Simulation summary

We ran HSE06 fit to orders on cupric oxide (CuO) [Pbcm] (transition: Néel) and found that its mean-field Néel temperature by the fit to orders in HSE06 is 237 K and its Curie-Weiss temperature by the fit to orders in HSE06 is -101 K.